Ce₃Ti₂N₆ in I4/mmm by HSE06 hybrid DFT => maximum magnitude of the atomic-sphere moment μ(Ce) 0.90 Bohr magnetons
Ra4NiRe2O12 in R-3m by HSE06 hybrid DFT => maximum magnitude of the atomic-sphere moment μ(Ni) 1.76 Bohr magnetons
Li₄V₂OF₇ in Cm by HSE06 hybrid DFT => maximum magnitude of the atomic-sphere moment μ(V) 1.84 Bohr magnetons
hexagonal perovskite Ba₃NiIr₂O₉ by HSE06 hybrid DFT => maximum magnitude of the atomic-sphere moment μ(Ni) 1.76 Bohr magnetons, maximum magnitude of the atomic-sphere moment μ(Ir) 0.89 Bohr magnetons, maximum magnitude of the atomic-sphere moment μ(O) 0.23 Bohr magnetons
TlGaUCl₆ in P3̄1c by HSE06 hybrid DFT => maximum magnitude of the atomic-sphere moment μ(U) 1.88 Bohr magnetons
AgIrAsO₆ in P3̄1c by HSE06 hybrid DFT => maximum magnitude of the atomic-sphere moment μ(Ir) 1.02 Bohr magnetons, maximum magnitude of the atomic-sphere moment μ(O) 0.18 Bohr magnetons
Ni₃O₄ in C2/m by HSE06 hybrid DFT => maximum magnitude of the atomic-sphere moment μ(Ni) 1.69 Bohr magnetons
Ba₄AgF₁₀ in R3̄m by HSE06 hybrid DFT => maximum magnitude of the atomic-sphere moment μ(Ag) 0.64 Bohr magnetons
Ca₆Co₅O₁₅ in C2 by HSE06 hybrid DFT => maximum magnitude of the atomic-sphere moment μ(Co) 0.97 Bohr magnetons
V3Br8 in R-3m by HSE06 hybrid DFT => maximum magnitude of the atomic-sphere moment μ(V) 2.48 Bohr magnetons
Mg₂Mn₃O₈ in P6₃mc by HSE06 hybrid DFT => maximum magnitude of the atomic-sphere moment μ(Mn) 2.62 Bohr magnetons
pyrochlore Mn₂In₂O₇ by HSE06 hybrid DFT => maximum magnitude of the atomic-sphere moment μ(Mn) 2.69 Bohr magnetons
MnZr4(PO4)6 in R-3 by HSE06 hybrid DFT => maximum magnitude of the atomic-sphere moment μ(Mn) 4.42 Bohr magnetons
Ac₃VN₅ in I4/mcm by HSE06 hybrid DFT => maximum magnitude of the atomic-sphere moment μ(N) 0.63 Bohr magnetons
Hg2PaBr5 in I4/mmm by HSE06 hybrid DFT => maximum magnitude of the atomic-sphere moment μ(Pa) 0.92 Bohr magnetons
BiMnO₂Cl in P2₁/m by HSE06 hybrid DFT => maximum magnitude of the atomic-sphere moment μ(Mn) 4.17 Bohr magnetons
NiAl2GeO6 in R3 by HSE06 hybrid DFT => maximum magnitude of the atomic-sphere moment μ(Ni) 1.70 Bohr magnetons
CsMnF₄·2H₂O in C2/c by HSE06 hybrid DFT => maximum magnitude of the atomic-sphere moment μ(Mn) 3.29 Bohr magnetons
Sr₂CrF₈ in C2/m by HSE06 hybrid DFT => maximum magnitude of the atomic-sphere moment μ(Cr) 1.61 Bohr magnetons
CdPaF₆ in Fm3̄m by HSE06 hybrid DFT => maximum magnitude of the atomic-sphere moment μ(Pa) 0.79 Bohr magnetons
Ra₃Tc₂O₉ in R3̄m by HSE06 hybrid DFT => maximum magnitude of the atomic-sphere moment μ(Tc) 0.48 Bohr magnetons, maximum magnitude of the atomic-sphere moment μ(O) 0.11 Bohr magnetons
V₂(PO₄)(P₂O₇) in P1̄ by HSE06 hybrid DFT => maximum magnitude of the atomic-sphere moment μ(V) 1.50 Bohr magnetons
CeTe₂Br₂ in C2/m by HSE06 hybrid DFT => maximum magnitude of the atomic-sphere moment μ(Ce) 0.90 Bohr magnetons
Sr2InIrO6 in C2/m by HSE06 hybrid DFT => maximum magnitude of the atomic-sphere moment μ(Ir) 0.90 Bohr magnetons, maximum magnitude of the atomic-sphere moment μ(O) 0.17 Bohr magnetons